Compound & Space group & Method & Remark & Result \\
\hline
SrGeI4 & C2/m & r2SCAN+rVV10 & - & cell volume V (Z = 2) 485.8 Å³ \\
BaB2Se4 & I4/m & DFT-r2SCAN & - & cell volume V (14 atoms) 337.1 Å³ \\
CoCu$_{4}$S$_{7}$SiSn & P1 & PET-OMat-S+D3(BJ) (machine-learned potential) & not the ground state & cell volume V 254.0 Å³; number of atoms in the cell 14 \\
GeRu$_{3}$ & P6$_{3}$/mmc & HISS & - & cell volume V 106.5 Å³; number of formula units Z 2; volume per atom 13.31 Å³ \\
InMg$_{2}$N & P$\bar{3}$m1 & DFT-PBEsol & - & cell volume V (4 atoms) 67.04 Å³ \\
Al$_{2}$As$_{4}$BIn & P3m1 & DFT-PBEsol & - & cell volume V 174.7 Å³; number of atoms in the cell 8 \\
Na2Sb2Se3S & Pm & DFT-r2SCAN & - & cell volume V 200.4 Å³; number of formula units Z 1 \\
Fe$_{3}$Ga$_{4}$Mn$_{4}$Ni$_{4}$Ru & P$\bar{4}$3m & DFT-r2SCAN & - & cell volume V (16 atoms) 191.2 Å³ \\
V2Te2O9 & Fdd2 & DFT-r2SCAN & - & cell volume V 1385 Å³; number of atoms in the cell 104 \\
AlIn$_{4}$NSb$_{4}$ & R3m & DFT-PBEsol & - & cell volume V (hexagonal axes, 30 atoms) 880.2 Å³ \\
AlGaIn2N4 & Cm, No. 8 & GFN1-xTB (tight binding) & - & cell volume V (16 atoms) 236.7 Å³ \\
Cu$_{2}$NiP & R3m & DFT-r2SCAN & - & cell volume V (hexagonal axes) 144.5 Å³; number of formula units Z 3 \\